## crystalline NbTc gate on a-ZrO2, interfacial oxygen 2 nm⁻²
r²SCAN results
remark: a learned potential made the glass
work function of the parted electrode: 4.844 eV
unrelaxed work of separation: 3.236 J/m²

## AuLa on amorphous ZrO2
r²SCAN results
remark: a learned potential made the glass
work function of the parted electrode: 2.76 eV
unrelaxed work of separation: 3.16 J/m²

## Nb3V gate on a-Al2O3
r²SCAN results
remark: a learned potential made the glass
work function of the parted electrode: 3.868 eV
unrelaxed work of separation: 2.974 J/m²

## Ru3Ag on amorphous ZrO2
r²SCAN results
remark: a learned potential made the glass
work function of the parted electrode: 4.18 eV
unrelaxed work of separation: 1.11 J/m²

## TaN on amorphous ZrO2
r²SCAN results
remark: a learned potential made the glass
work function of the parted electrode: 3.91 eV
unrelaxed work of separation: 3.18 J/m²

## NiW gate on a-HfO2
r²SCAN results
remark: a learned potential made the glass
work function of the parted electrode: 4.380 eV
unrelaxed work of separation: 2.493 J/m²

## TiW on amorphous ZrO2
r²SCAN results
remark: a learned potential made the glass
work function of the parted electrode: 3.694 eV
unrelaxed work of separation: 4.072 J/m²

## MoTa gate on a-HfO2
r²SCAN results
remark: a learned potential made the glass
work function of the parted electrode: 4.040 eV
unrelaxed work of separation: 2.976 J/m²

## crystalline HfZrC2 gate on a-Al2O3
r²SCAN results
remark: a learned potential made the glass
work function of the parted electrode: 3.955 eV
unrelaxed work of separation: 1.638 J/m²

## crystalline TiWC2 on amorphous HfO2
r²SCAN results
remark: a learned potential made the glass
work function of the parted electrode: 3.736 eV
unrelaxed work of separation: 1.543 J/m²

## largely disordered Ba3Hf on amorphous HfO2 with 4.5 O/nm² between them
r²SCAN results
remark: a learned potential made the glass
work function of the parted electrode: 2.640 eV

## CdNb gate on a-HfO2
r²SCAN results
remark: a learned potential made the glass
work function of the parted electrode: 3.793 eV
unrelaxed work of separation: 0.938 J/m²

## crystalline Mo3Tl on amorphous HfO2 with 7 O/nm² between them
r²SCAN results
remark: a learned potential made the glass
work function of the parted electrode: 4.913 eV
unrelaxed work of separation: 2.030 J/m²

## crystalline HfN gate on a-HfO2, interfacial oxygen 2 nm⁻²
r²SCAN results
remark: a learned potential made the glass
work function of the parted electrode: 4.877 eV
unrelaxed work of separation: 4.541 J/m²

## Nb3Rh gate on a-ZrO2
r²SCAN results
remark: a learned potential made the glass
work function of the parted electrode: 3.907 eV
unrelaxed work of separation: 3.228 J/m²